Task: estimate the r2SCAN + SOC result for electron transport in chalcopyrite GaAgSe₂.
Answer: S (600 K, doping 1e+18 cm⁻³) -298 μV K⁻¹, S (600 K, doping 1e+19 cm⁻³) -129 μV K⁻¹ and S (600 K, doping 1e+20 cm⁻³) -42 μV K⁻¹

Q: What does r2SCAN + SOC give for mobile holes (h⁺) in alpha-Ti₄Bi₂O₁₁?
A: The S (600 K, doping 1e+18 cm⁻³) is 706 μV K⁻¹, the S (600 K, doping 1e+19 cm⁻³) is 508 μV K⁻¹, the S (600 K, doping 1e+20 cm⁻³) is 310 μV K⁻¹ and the S (600 K, doping 1e+21 cm⁻³) is 119 μV K⁻¹.

Task: estimate the HSE06 + SOC result for electron transport in brannerite V₂CdO₆.
Answer: S (600 K, doping 1e+18 cm⁻³) -811 μV K⁻¹, S (600 K, doping 1e+19 cm⁻³) -613 μV K⁻¹, S (600 K, doping 1e+20 cm⁻³) -415 μV K⁻¹ and S (600 K, doping 1e+21 cm⁻³) -222 μV K⁻¹

Q: What does r2SCAN + SOC give for electrons in Ba2HoNbO6 (Fm-3m)?
A: The S (600 K, doping 1e+18 cm⁻³) is -736 μV K⁻¹, the S (600 K, doping 1e+19 cm⁻³) is -538 μV K⁻¹, the S (600 K, doping 1e+20 cm⁻³) is -340 μV K⁻¹ and the S (600 K, doping 1e+21 cm⁻³) is -146 μV K⁻¹.

Task: estimate the r2SCAN + SOC result for electron transport in orthorhombic MgBa₂P₂ (Ibam) (remark: The undoped crystal's own electrons and holes change the coefficient by 10 μV/K or more up to 10¹⁸ per cm³ at 900 K, and the second set's often at heavier doping and lower temperature too. Those values hang on the gap, and on giving electrons and holes the same relaxation time. r2SCAN usually makes a gap too narrow. HSE06 gives these bands a gap of 1.27 eV).
Answer: S (600 K, doping 1e+18 cm⁻³) -482 μV K⁻¹, S (600 K, doping 1e+19 cm⁻³) -287 μV K⁻¹, S (600 K, doping 1e+20 cm⁻³) -125 μV K⁻¹ and S (600 K, doping 1e+21 cm⁻³) -74 μV K⁻¹

Q: What does r2SCAN + SOC give for electron transport in monoclinic ZrAg₂Te₃ (C2/m) (remark: The undoped crystal's own electrons and holes change the coefficient by 10 μV/K or more up to 10¹⁹ per cm³ at 600 K and up to 10²⁰ at 900 K, and the second set's often at heavier doping and lower temperature too. Those values, of which some even have their sign reversed, hang on the gap, and on giving electrons and holes the same relaxation time. r2SCAN usually makes a gap too narrow)?
A: The S (600 K, doping 1e+18 cm⁻³) is -127 μV K⁻¹, the S (600 K, doping 1e+19 cm⁻³) is -418 μV K⁻¹, the S (600 K, doping 1e+20 cm⁻³) is -244 μV K⁻¹ and the S (600 K, doping 1e+21 cm⁻³) is -52 μV K⁻¹.

Task: estimate the r2SCAN + SOC result for mobile holes (h⁺) in monoclinic TiGeTe₆ (C2/m) (remark: The undoped crystal's own electrons and holes change the coefficient by 10 μV/K or more up to 10¹⁹ per cm³ at 600 K and up to 10²⁰ at 900 K, and the second set's often at heavier doping and lower temperature too. Those values, of which some even have their sign reversed, hang on the gap, and on giving electrons and holes the same relaxation time. r2SCAN usually makes a gap too narrow. HSE06 gives these bands a gap of 0.48 eV).
Answer: S (600 K, doping 1e+18 cm⁻³) 10 μV K⁻¹, S (600 K, doping 1e+19 cm⁻³) 276 μV K⁻¹, S (600 K, doping 1e+20 cm⁻³) 202 μV K⁻¹ and S (600 K, doping 1e+21 cm⁻³) 34 μV K⁻¹

Q: What does HSE06 + SOC give for electrons in BaPdS2 (Cmcm)?
A: The S (600 K, doping 1e+18 cm⁻³) is -525 μV K⁻¹, the S (600 K, doping 1e+19 cm⁻³) is -331 μV K⁻¹, the S (600 K, doping 1e+20 cm⁻³) is -173 μV K⁻¹ and the S (600 K, doping 1e+21 cm⁻³) is -105 μV K⁻¹.

Q: What does HSE06 + SOC give for mobile holes (h⁺) in monoclinic MgTi₂O₁₀P₂ (P2₁/c)?
A: The S (600 K, doping 1e+18 cm⁻³) is 795 μV K⁻¹, the S (600 K, doping 1e+19 cm⁻³) is 597 μV K⁻¹, the S (600 K, doping 1e+20 cm⁻³) is 399 μV K⁻¹ and the S (600 K, doping 1e+21 cm⁻³) is 202 μV K⁻¹.

Q: What does r2SCAN + SOC give for electrons in KNaTe (Pnma)?
A: The S (600 K, doping 1e+18 cm⁻³) is -402 μV K⁻¹, the S (600 K, doping 1e+19 cm⁻³) is -212 μV K⁻¹ and the S (600 K, doping 1e+20 cm⁻³) is -70 μV K⁻¹.

Q: What does r2SCAN + SOC give for electron transport in trigonal AlGaN₂ (P3m1)?
A: The S (600 K, doping 1e+18 cm⁻³) is -405 μV K⁻¹, the S (600 K, doping 1e+19 cm⁻³) is -214 μV K⁻¹ and the S (600 K, doping 1e+20 cm⁻³) is -71 μV K⁻¹.

Task: estimate the r2SCAN + SOC result for electron transport in monoclinic TaLi₅O₅ (C2/m).
Answer: S (600 K, doping 1e+18 cm⁻³) -731 μV K⁻¹, S (600 K, doping 1e+19 cm⁻³) -533 μV K⁻¹, S (600 K, doping 1e+20 cm⁻³) -335 μV K⁻¹ and S (600 K, doping 1e+21 cm⁻³) -143 μV K⁻¹

Task: estimate the r2SCAN + SOC result for electrons in Ba4Bi2O9 (P-1).
Answer: S (600 K, doping 1e+18 cm⁻³) -574 μV K⁻¹, S (600 K, doping 1e+19 cm⁻³) -378 μV K⁻¹, S (600 K, doping 1e+20 cm⁻³) -192 μV K⁻¹ and S (600 K, doping 1e+21 cm⁻³) -51 μV K⁻¹

Task: estimate the r2SCAN + SOC result for electrons in CaAsO3 (P-1).
Answer: S (600 K, doping 1e+18 cm⁻³) -734 μV K⁻¹, S (600 K, doping 1e+19 cm⁻³) -536 μV K⁻¹, S (600 K, doping 1e+20 cm⁻³) -339 μV K⁻¹ and S (600 K, doping 1e+21 cm⁻³) -155 μV K⁻¹

Task: estimate the r2SCAN + SOC result for electrons in PtSiSb (Pbca) (remark: The undoped crystal's own electrons and holes change the coefficient by 10 μV/K or more up to 10¹⁸ per cm³ at 300 K, up to 10²⁰ at 600 K and up to 10²⁰ at 900 K, and the second set's often at heavier doping and lower temperature too. Those values, of which some even have their sign reversed, hang on the gap, and on giving electrons and holes the same relaxation time. HSE06 gives these bands a gap of 0.40 eV).
Answer: S (600 K, doping 1e+18 cm⁻³) 149 μV K⁻¹, S (600 K, doping 1e+19 cm⁻³) 6 μV K⁻¹, S (600 K, doping 1e+20 cm⁻³) -179 μV K⁻¹ and S (600 K, doping 1e+21 cm⁻³) -92 μV K⁻¹

Q: What does r2SCAN + SOC give for mobile holes (h⁺) in hexagonal SrP (P6̄2m) (remark: The undoped crystal's own electrons and holes change the coefficient by 10 μV/K or more up to 10¹⁹ per cm³ at 900 K, and the second set's often at heavier doping and lower temperature too. Those values hang on the gap, and on giving electrons and holes the same relaxation time. r2SCAN usually makes a gap too narrow. HSE06 gives these bands a gap of 1.12 eV)?
A: The S (600 K, doping 1e+18 cm⁻³) is 586 μV K⁻¹, the S (600 K, doping 1e+19 cm⁻³) is 393 μV K⁻¹, the S (600 K, doping 1e+20 cm⁻³) is 206 μV K⁻¹ and the S (600 K, doping 1e+21 cm⁻³) is 66 μV K⁻¹.

Task: estimate the HSE06 result for mobile holes (h⁺) in tetragonal Bi₂SmO₄I (P4/mmm).
Answer: S (600 K, doping 1e+18 cm⁻³) 677 μV K⁻¹, S (600 K, doping 1e+19 cm⁻³) 478 μV K⁻¹, S (600 K, doping 1e+20 cm⁻³) 282 μV K⁻¹ and S (600 K, doping 1e+21 cm⁻³) 110 μV K⁻¹

Q: What does r2SCAN + SOC give for electron transport in huntite-type YSc₃B₄O₁₂ (remark: The electrons are so heavy that they may hop rather than move in bands, which the calculation assumes)?
A: The S (600 K, doping 1e+18 cm⁻³) is -823 μV K⁻¹, the S (600 K, doping 1e+19 cm⁻³) is -624 μV K⁻¹, the S (600 K, doping 1e+20 cm⁻³) is -426 μV K⁻¹ and the S (600 K, doping 1e+21 cm⁻³) is -224 μV K⁻¹.

Q: What does HSE06 + SOC give for mobile holes (h⁺) in monoclinic AlLa₂N₃ (C2/c)?
A: The S (600 K, doping 1e+18 cm⁻³) is 714 μV K⁻¹, the S (600 K, doping 1e+19 cm⁻³) is 516 μV K⁻¹, the S (600 K, doping 1e+20 cm⁻³) is 320 μV K⁻¹ and the S (600 K, doping 1e+21 cm⁻³) is 143 μV K⁻¹.

Task: estimate the r2SCAN + SOC result for mobile holes (h⁺) in hexagonal Al₃ScC₃ (P6₃/mmc) (remark: The undoped crystal's own electrons and holes change the coefficient by 10 μV/K or more up to 10¹⁹ per cm³ at 600 K and up to 10²⁰ at 900 K, and the second set's often at heavier doping and lower temperature too. Those values, of which some even have their sign reversed, hang on the gap, and on giving electrons and holes the same relaxation time. r2SCAN usually makes a gap too narrow. HSE06 gives these bands a gap of 0.74 eV).
Answer: S (600 K, doping 1e+19 cm⁻³) 238 μV K⁻¹ and S (600 K, doping 1e+20 cm⁻³) 132 μV K⁻¹

Q: What does r2SCAN + SOC give for mobile holes (h⁺) in rhombohedral AgY₂F₇ (R3̄m) (remark: The holes are so heavy that they may hop rather than move in bands, which the calculation assumes)?
A: The S (600 K, doping 1e+18 cm⁻³) is 804 μV K⁻¹, the S (600 K, doping 1e+19 cm⁻³) is 606 μV K⁻¹, the S (600 K, doping 1e+20 cm⁻³) is 408 μV K⁻¹ and the S (600 K, doping 1e+21 cm⁻³) is 218 μV K⁻¹.

Task: estimate the HSE06 + SOC result for mobile holes (h⁺) in monoclinic Li₄SeO₅ (C2/c).
Answer: S (600 K, doping 1e+18 cm⁻³) 780 μV K⁻¹, S (600 K, doping 1e+19 cm⁻³) 582 μV K⁻¹, S (600 K, doping 1e+20 cm⁻³) 385 μV K⁻¹ and S (600 K, doping 1e+21 cm⁻³) 197 μV K⁻¹

Task: estimate the HSE06 + SOC result for electrons in BaCu2SnSe4 (Ama2).
Answer: S (600 K, doping 1e+18 cm⁻³) -488 μV K⁻¹, S (600 K, doping 1e+19 cm⁻³) -303 μV K⁻¹, S (600 K, doping 1e+20 cm⁻³) -170 μV K⁻¹ and S (600 K, doping 1e+21 cm⁻³) -52 μV K⁻¹

Task: estimate the r2SCAN + SOC result for mobile holes (h⁺) in triclinic KSnSO₄F (P1̄).
Answer: S (600 K, doping 1e+18 cm⁻³) 645 μV K⁻¹, S (600 K, doping 1e+19 cm⁻³) 447 μV K⁻¹, S (600 K, doping 1e+20 cm⁻³) 254 μV K⁻¹ and S (600 K, doping 1e+21 cm⁻³) 93 μV K⁻¹